DFT results

Ga$_{2}$Ni$_{2}$La (space group Fddd, No. 70) / DFT (r2SCAN) / spectral width of the hyperbolic regime: 0.00 eV / avg. Im ε$_{inter}$ for λ from 800 to 2500 nm: 37
Sr3Au4Sb2 (space group C2/m), (31-3) surface, ending in Sr3Au4Sb2 over Sr3Au4Sb2 / r2SCAN+rVV10 / direction-averaged surface stress (tensile positive): 0.7 N/m
PbNb$_{5}$ (space group Cmmm, No. 65) / rev-vdW-DF2 / near-Fermi-level density of states (DOS, window half-width ≈ 0.2 eV): 0.866 states/eV per atom
SrCoN3 (space group C2/m) / r2SCAN shifted to the HSE06 gap / calculated blueshift of the absorption onset from the bandgap: 0.14 eV / absorption threshold for vertical transitions at α = 10 μm⁻¹: 2.82 eV / direct contribution to the absorption coefficient at 589 nm: 7.4 per μm / ideal PCE at 0.5 μm absorber thickness (direct transitions only): 20.1 %